Task: estimate the r²SCAN+U result for ULaO₄ [R-3m, #166].
Answer: max. atomic-sphere spin moment ms 0.87 μB

Q: What does DFT-r2SCAN give for IrFe₃Si₄ [R3, #146]?
A: The max. atomic-sphere spin moment ms is 1.62 μB.